DFT results

## CdAgLiSiSe3Te in P1
DFT-r2SCAN results
unit cell volume (Z = 1): 209.6 Å³

## Mg3NSb in Pm-3m
PET-OMat-S+D3(BJ) (machine-learned potential) results
volume of the conventional unit cell (5 atoms): 80.47 Å³
volume per atom: 16.09 Å³

## BaNi2Cu2Au2ZnSn2 in Cmmm
DFT-r2SCAN results
cell volume: 811.6 Å³
number of atoms in the cell: 40

## HfZr3P4 in P-6m2
DFT-r2SCAN results
unit cell volume (16 atoms): 295.9 Å³
volume per atom: 18.50 Å³

## CdPbSe2 in I-42d
DFT (LDA) results
unit cell volume: 509.0 Å³
number of atoms in the cell: 16

## AlAu7 in I4/mmm
PET-OMAD-S (machine-learned potential) results
unit cell volume (16 atoms): 266.6 Å³
volume per atom: 16.66 Å³

## PbZrO4 in P2/c
r2SCANh results
unit-cell volume (12 atoms): 155.8 Å³
volume per atom: 12.98 Å³

## magnesia (MgO)
revTPSS results
volume of the conventional unit cell (8 atoms): 75.51 Å³

## InNaS2 in Cm
r2SCAN+rVV10 results
cell volume: 824.8 Å³
number of formula units Z: 10
volume per atom: 20.62 Å³

## ZrCuSiAs in P4/nmm
DFT-PBEsol results
unit cell volume: 125.7 Å³
number of formula units Z: 2

## TiCa2O4 in I4/mmm
DFT-PBEsol results
remark: doubtful: two programs disagree under PBEsol
volume of the conventional unit cell (14 atoms): 171.8 Å³
volume per atom: 12.27 Å³

## ordered Sn0.5Si0.5O2 in P2
PET-OMat-S (machine-learned potential) results
unit cell volume (18 atoms): 285.0 Å³
volume per atom: 15.83 Å³

## BiSr4SbTe in I2_12_12_1
r2SCAN+rVV10 results
unit cell volume (Z = 4): 999.6 Å³
volume per atom: 35.70 Å³

## YPrCl6 in P-6
r2SCAN+rVV10 results
unit-cell volume: 196.2 Å³
number of formula units Z: 1

## RbCsSe in P4/nmm
r2SCAN+rVV10 results
unit-cell volume (Z = 2): 248.2 Å³

## silver bismuth ditelluride (AgBiTe2) in I-42d
N12-SX results
volume of the conventional unit cell (16 atoms): 615.9 Å³
volume per atom: 38.49 Å³